First-principles data

## Hf0.83Sr0.17O0.859N0.648 glass
r2SCAN+rVV10 results
remark: a learned potential made the glass
density: 8.819 g/cm³
Young's modulus: 132.383 GPa
mean coordination of the cations: 5.838
mean bond length: 2.216 Å
formation energy: -2.774 eV/atom

## Si0.92Y0.08O1.68N0.187 glass
a learned potential results
density: 2.535 g/cm³
number density: 70.070 atoms/nm³
mean coordination of the cations: 4.147

## Bi2FePdO6 (Pm)
r2SCAN+U+rVV10 results
density: 8.53 g/cm³
energy above competing phases: 34 meV/atom

## Y3Cr2N6 (C2/m)
DFT-r2SCAN results
density: 5.73 g/cm³

## Fe3AlSi2 (P6/mmm)
DFT-r2SCAN results
density: 5.15 g/cm³
energy above competing phases: 84 meV/atom
cohesive energy: 4.69 eV/atom
states at Fermi level: 0.28 per eV per atom

## Ga6Ge14As18Se62 glass
r2SCAN+rVV10 results
remark: a learned potential made the glass
density: 4.35 g/cm³

## Ca8Mn15SnSb16 (Cm)
r2SCAN+rVV10 results
density: 5.08 g/cm³
energy above competing phases: 31 meV/atom
cohesive energy: 3.53 eV/atom

## V2MnCoIr2Al2 (P-4m2)
DFT-r2SCAN results
density: 10.3 g/cm³

## Sr3AsP2 (P-62m)
r2SCAN+rVV10 results
density: 3.82 g/cm³
energy above competing phases: 10 meV/atom
cohesive energy: 3.93 eV/atom

## Sc2Ni3 (I4/mmm)
DFT-r2SCAN results
density: 6.10 g/cm³
energy above competing phases: 141 meV/atom
cohesive energy: 4.74 eV/atom
states at Fermi level: 0.62 per eV per atom

## Ca2Ni3O8 (P4_332)
r2SCAN+U+rVV10 results
density: 4.44 g/cm³
energy above competing phases: 180 meV/atom

## KAg3Zn2Cl8 (P21/m)
DFT-r2SCAN results
density: 3.51 g/cm³
energy above competing phases: 11 meV/atom
cohesive energy: 2.80 eV/atom

## In2WO5 (P2_1/c)
DFT-r2SCAN results
density: 7.66 g/cm³
cohesive energy: 5.27 eV/atom

## ZnO2 (Pa-3)
DFT-r2SCAN results
density: 5.59 g/cm³
cohesive energy: 3.27 eV/atom
expt.: density = 5.5 g/cm³

## alpha-Ta5Si3 (I4/mcm)
DFT-r2SCAN results
density: 13.00 g/cm³
energy above competing phases: -61 meV/atom
cohesive energy: 7.39 eV/atom
states at Fermi level: 0.33 per eV per atom
expt.: density = 13.06 g/cm³ (given as specific gravity)

## BaRuGa3 (I4mm)
DFT-r2SCAN results
density: 6.333 g/cm³
mean distance to the nearest neighbour: 2.562 Å
lattice constant a: 4.845 Å
lattice constant c: 10.00 Å
mean distance from the Ru site to its 5 nearest neighbours: 2.450 Å

## TiPtZn (P-3m1)
DFT-r2SCAN results
density: 11.2 g/cm³

## Si0.52La0.48O1.606N0.103 glass
a learned potential results
density: 4.518 g/cm³
number density: 67.974 atoms/nm³
mean coordination of the cations: 5.558

## ScZrFe4 (F-43m)
DFT-r2SCAN results
density: 6.76 g/cm³
energy above competing phases: -11 meV/atom
cohesive energy: 4.94 eV/atom
states at Fermi level: 0.34 per eV per atom

## Sr3Ni8B8 (C2/m)
DFT-r2SCAN results
density: 5.30 g/cm³
energy above competing phases: 56 meV/atom
cohesive energy: 5.19 eV/atom
states at Fermi level: 0.28 per eV per atom

## P4S7 (P2_1/c)
r2SCAN+rVV10 results
density: 2.21 g/cm³
energy above competing phases: -16 meV/atom
cohesive energy: 3.47 eV/atom
expt.: density = 2.19 g/cm³ (monoclinic, 290 K)

## Ba3Ti2O6 (I4/mmm)
DFT-r2SCAN results
density: 5.80 g/cm³
energy above competing phases: 48 meV/atom
cohesive energy: 6.05 eV/atom
states at Fermi level: 0.29 per eV per atom

## Ta2Zn4N (P-6)
DFT-PBEsol results
density: 11.15 g/cm³
states at Fermi level: 0.28 per eV per atom

## V2OF7 (Cm)
r2SCAN+U+rVV10 results
density: 2.95 g/cm³